According to r²SCAN + SOC, p-type conduction in ErNaS2 (#166) has a thermopower S with 1e+18 carriers/cm³ at 600 K of 674 uV/K, a thermopower S with 1e+19 carriers/cm³ at 600 K of 477 uV/K, a thermopower S with 1e+20 carriers/cm³ at 600 K of 291 uV/K and a thermopower S with 1e+21 carriers/cm³ at 600 K of 143 uV/K. According to r²SCAN + SOC, GaRh2SbTa2 (#122) (remark: The undoped crystal's own electrons and holes change the coefficient by 10 μV/K or more up to 10¹⁹ per cm³ at 900 K, and the second set's often at heavier doping and lower temperature too. Those values, of which some even have their sign reversed, hang on the gap, and on giving electrons and holes the same relaxation time. HSE06 gives these bands a gap of 1.27 eV) has an intrinsic Seebeck coefficient along the a axis at 600 K of -436 uV/K, an intrinsic Seebeck coefficient along the a axis at 900 K of -375 uV/K, a Seebeck coefficient Sc of the undoped material at 600 K of -545 uV/K and a Seebeck coefficient Sc of the undoped material at 900 K of -398 uV/K. At the r2SCAN level, a-Zr–Ni–Cu–Si (54 at.% Zr, 21 at.% Ni, 17 at.% Cu and 8 at.% Si) (remark: a learned potential made the glass; this method failed its lab check) shows a κ_tot at 100 K of 1.80 W/(m·K), a κ_tot at 150 K of 2.52 W/(m·K), a κ_tot at 200 K of 3.20 W/(m·K), a κ_tot at 250 K of 3.88 W/(m·K), a κ_tot at 400 K of 5.88 W/(m·K) and a κ_tot at 500 K of 7.22 W/(m·K). According to r2SCAN, Ba9V4Sb2O24 (P-3m1) has a shear modulus of 33 GPa and an E of 87 GPa. At the r²SCAN+U level, a (11-20)-oriented La7Mo7O30 surface (#148) (O termination above O and La) shows a surface relaxation Δz of the outer O atoms (relative to the slab center, outward positive) of -0.10 Å. At the HSE06 level, B on Ge's site in Ge5Si11 (Cm) (site 2a at 0.53 0 0.61) shows a charge-state transition level (−1/0) referenced to the VBM of 0.02 eV and a charge-state transition level (−1/0) under the CBM of 1.03 eV. At the PBEsol+DMFT level, CoIn2 (#225) shows a calculated bandgap of 0.00 eV. Experimentally, ZnP2 (phase not stated) has a formation enthalpy of -24.3 kcal/mol (298 K). At the PBEsol level, β-ZnP2 (P21/c) shows a formation energy of -0.24 eV atom⁻¹. According to r2SCAN, a-Fe–P (79 at.% Fe and 21 at.% P) (remark: a learned potential made the glass) has a harmonic cV at 500 K of 0.475 J/g·K and a harmonic cV at 600 K of 0.480 J/g·K. At the HSE06 level, a (1 0 0)-oriented CsNaSb surface (#139) (5.5 Å film) shows a calculated Eg^dir of 0.176 eV. At the r2SCAN level, a (1 0 1)-oriented Hf3MgN4 surface (#12) shows a WF of 1.82 eV. At the PBEsol level, the (110) surface of Zr5TaZn4 (P4/mmm) (7.1 Å film) shows a density of electronic states g(E) within roughly 0.2 eV on either side of the Fermi level of 1.099 states/eV per atom. According to r²SCAN+rVV10 with HSE06 band edges, a trigonal SrMg2As2(10-11)/orthorhombic InGaN2(110) [wurtzite (10-10)] heterostructure has an Ev(SrMg2As2) - Ev(InGaN2) of 0.82 eV and an Ec(SrMg2As2) - Ec(InGaN2) of 1.08 eV. According to HSE06 + SOC, MoO6Rh2 (#136) has a largest eigenvalue of the hole effective mass tensor of 2.7 m0, a hole DOS effective mass of 5.3 m0 and a NV (300 K) of 3.1e+20 per cm³. At the HSE06 + SOC level, the AlSb/Al0.5Ga0.5As0.125Sb0.875 heterojunction, (001) orientation, at the in-plane lattice constant of GaSb shows an Ec(Al0.5Ga0.5As0.125Sb0.875) - Ec(AlSb) of -0.146 eV, an Ev(AlSb) - Ev(Al0.5Ga0.5As0.125Sb0.875) of -0.172 eV, a calculated energy gap of AlSb of 1.456 eV and a calculated energy gap of Al0.5Ga0.5As0.125Sb0.875 of 1.138 eV. According to r2SCAN, B2Co2Nb (#139) has a K0 of 300 GPa. At the r2SCAN level, ordered RhCd0.5Zn0.5 (#225) shows a shear modulus of 56 GPa and an E of 152 GPa. According to r²SCAN+rVV10, hexagonal Be(0001) on tetragonal Ca4As2O(101) has a shortest nearest-neighbour distance across the interface of 2.48 Å and an interface dipole of 3.29 eV. According to r2SCAN, IrMgO6Pt (#163) has an electric field gradient (EFG) Vzz at magnesium nuclei of 0.156 ×10²¹ V/m², a Mg quadrupolar asymmetry parameter ηQ of 0.62, a Mg quadrupolar coupling magnitude of 0.750 MHz, a highest-frequency Mg NQR line of 0.211 MHz, an electric field gradient (EFG) Vzz at oxygen nuclei of -9.37 ×10²¹ V/m² and an O quadrupolar asymmetry parameter ηQ of 0.61. According to r²SCAN+rVV10 with HSE06 band edges, a cubic MgSe(100)/cubic BaO(100) heterostructure has an Ev(MgSe) - Ev(BaO) of 2.52 eV and an Ec(MgSe) - Ec(BaO) of 1.83 eV. According to r2SCAN, InNiRuSc (#47) has an absorption cross section per unit volume of a small sphere in water from 400 to 700 nm of 16 μm²/μm³ and an absorption cross section per unit volume of a small sphere in water from 700 to 1350 nm of 4.2 μm²/μm³. According to r²SCAN with HSE06 band edges, Se_P in Ba3P6Si4 (#11) (site 2e at 0.1 0.25 0.41) has a charge-state transition level (0/+1) referenced to the VBM of 1.07 eV and a charge-state transition level (0/+1) under the CBM of 0.01 eV. At the r²SCAN+rVV10 level, sodium orthotantalate (Na3TaO4) (#13) shows a density of 5.49 g/cm3, an energy relative to competing phases of -102 meV/atom and a cohesive energy (E_coh) of 5.44 eV atom⁻¹. At the r²SCAN+rVV10 with HSE06 band edges level, Se on Zn's site in HgZn2Se3 (Cc) (site 4a at 0.0 0.42 0.0, in the growth that favours it most) shows a defect formation energy at mid-gap of 1.72 eV. According to r2SCAN, a (1 0 1)-oriented Ga2GeMgN4 surface (#121) (half a plane of Mg termination above N, from the bulk band edges) has a valence band maximum below the vacuum level of 5.57 eV. At the rev-vdW-DF2 level, AlY (#63) (remark: doubtful: it includes the strain energy of another functional's geometry) shows a formation energy of -0.46 eV atom⁻¹. According to r²SCAN+rVV10, gallium(II) sulfide (GaS) (#160) has an average self-force constant of Ga of 170 N/m and an average self-force constant of S of 153 N/m. At the r2SCAN level, LaNi2P4 (#139) shows a formation energy of -0.82 eV atom⁻¹. According to r2SCAN, Sc5HfZn4 (P4/mmm) has a calculated SOC-corrected band gap of 0.00 eV. According to HSE06, F2O4V3 (#12) has a calculated bandgap of 1.86 eV. According to r2SCAN, GeRu5Ta2 (#55) has an Im ε_inter at ħω = 3 eV of 34 and an Im ε_inter at ħω = 5 eV of 15. According to r2SCAN, CoCuHfIn (#216) has a largest spin magnetic moment in an atom-centered sphere of 1.53 Bohr magnetons.